Task: estimate the r2SCAN result for rhombohedral Hf3MoAl8 (space group R3m).
Answer: electrons per atom (filled shells, Hf 5d) 3.2, band centre from the Fermi level (filled shells, Hf 5d) -2.30 eV, electrons per atom (filled shells, Mo 4d) 5.5, band centre from the Fermi level (filled shells, Mo 4d) -2.14 eV, electrons per atom (filled shells, Al 3p) 2.3 and band centre from the Fermi level (filled shells, Al 3p) -4.41 eV

Q: What does r2SCAN give for TiAuIn (space group P63/mmc)?
A: The electrons per atom (filled shells, In 5p) is 2.5 and the band centre from the Fermi level (filled shells, In 5p) is -3.93 eV.

Q: What does r2SCAN+U give for orthorhombic Ba2Tb2Mn4O11 (space group Ibam)?
A: The electrons per atom (filled shells, Ba 5p) is 5.9, the band centre from the valence band top (filled shells, Ba 5p) is -11.42 eV, the electrons per atom (filled shells, Tb 5d) is 1.2, the band centre from the valence band top (filled shells, Tb 5d) is -3.65 eV, the electrons per atom (filled shells, Mn 3d) is 4.9 and the band centre from the valence band top (filled shells, Mn 3d) is -3.82 eV.

Q: What does r2SCAN give for rhombohedral Ir2PdSn4 (space group R-3m)?
A: The electrons per atom (filled shells, Ir 5d) is 8.2, the band centre from the Fermi level (filled shells, Ir 5d) is -2.73 eV, the electrons per atom (filled shells, Pd 4d) is 9.3, the band centre from the Fermi level (filled shells, Pd 4d) is -3.31 eV, the electrons per atom (filled shells, Sn 5s) is 1.4 and the band centre from the Fermi level (filled shells, Sn 5s) is -7.65 eV.

Task: estimate the r2SCAN+U result for hexagonal NaU3O8 (space group P-62m).
Answer: electrons per atom (filled shells, U 6d) 1.5, band centre from the valence band top (filled shells, U 6d) -4.06 eV, electrons per atom (filled shells, U 5f) 2.5, band centre from the valence band top (filled shells, U 5f) -1.73 eV, electrons per atom (filled shells, O 2p) 4.6 and band centre from the valence band top (filled shells, O 2p) -3.00 eV

Task: estimate the r2SCAN result for tetragonal Sr2MnPt3Sn4 (space group P-4m2).
Answer: electrons per atom (filled shells, Mn 3d) 5.5, band centre from the Fermi level (filled shells, Mn 3d) -3.32 eV, electrons per atom (filled shells, Pt 5d) 9.2, band centre from the Fermi level (filled shells, Pt 5d) -3.41 eV, electrons per atom (filled shells, Sn 5s) 1.5 and band centre from the Fermi level (filled shells, Sn 5s) -7.67 eV

Task: estimate the r2SCAN result for LaNi2B (space group P6222).
Answer: electrons per atom (filled shells, La 5d) 2.3, band centre from the Fermi level (filled shells, La 5d) -3.16 eV, electrons per atom (filled shells, La 4f) 0.3, band centre from the Fermi level (filled shells, La 4f) -2.08 eV, electrons per atom (filled shells, Ni 3d) 8.8 and band centre from the Fermi level (filled shells, Ni 3d) -2.26 eV

Q: What does r2SCAN give for orthorhombic TiAuGaAl (space group Pmmm)?
A: The electrons per atom (filled shells, Ti 3d) is 3.1, the band centre from the Fermi level (filled shells, Ti 3d) is -1.74 eV, the electrons per atom (filled shells, Au 5d) is 9.5, the band centre from the Fermi level (filled shells, Au 5d) is -5.64 eV, the electrons per atom (filled shells, Ga 4s) is 1.1 and the band centre from the Fermi level (filled shells, Ga 4s) is -7.02 eV.

Task: estimate the r2SCAN result for cubic La12SnSi6 (space group Im-3).
Answer: electrons per atom (filled shells, La 5d) 2.2, band centre from the Fermi level (filled shells, La 5d) -1.59 eV, electrons per atom (filled shells, La 4f) 0.1, band centre from the Fermi level (filled shells, La 4f) -1.47 eV, electrons per atom (filled shells, Sn 5s) 1.4 and band centre from the Fermi level (filled shells, Sn 5s) -7.15 eV

Task: estimate the r2SCAN+rVV10 result for monoclinic K2TlBSe3 (space group P21/m).
Answer: electrons per atom (filled shells, Se 4p) 4.6 and band centre from the valence band top (filled shells, Se 4p) -1.75 eV

Q: What does r2SCAN+rVV10 give for monoclinic TlAlSe2 (space group C2/c)?
A: The electrons per atom (filled shells, Tl 6s) is 1.9, the band centre from the valence band top (filled shells, Tl 6s) is -4.42 eV, the electrons per atom (filled shells, Tl 6p) is 0.9, the electrons per atom (filled shells, Al 3p) is 1.7, the electrons per atom (filled shells, Se 4p) is 4.6 and the band centre from the valence band top (filled shells, Se 4p) is -2.28 eV.

Task: estimate the r2SCAN+rVV10 result for monoclinic BiIrF8 (space group P21/m).
Answer: electrons per atom (filled shells, Bi 6s) 1.9, band centre from the valence band top (filled shells, Bi 6s) -7.89 eV, electrons per atom (filled shells, Bi 6p) 0.9, band centre from the valence band top (filled shells, Bi 6p) -4.68 eV, electrons per atom (filled shells, Ir 5d) 6.0 and band centre from the valence band top (filled shells, Ir 5d) -4.71 eV